Q: What does r2SCAN give for monoclinic RbAg3Se2 (C2/m)?
A: The vibrational entropy (50 K) is 73.2 J/(mol K), the vibrational entropy (100 K) is 150.6 J/(mol K), the vibrational entropy (200 K) is 246.0 J/(mol K), the vibrational entropy (298 K) is 303.6 J/(mol K), the vibrational entropy (600 K) is 407.4 J/(mol K) and the vibrational entropy (1000 K) is 483.6 J/(mol K).

Task: estimate the r2SCAN result for cubic MoCo10B3 (Fm-3m).
Answer: energy above hull 65 meV/atom, cohesive energy 5.20 eV/atom, states at Fermi level 0.53 per eV per atom, unenhanced Sommerfeld coefficient 17.4 mJ/(mol K²) and density 8.58 g/cm³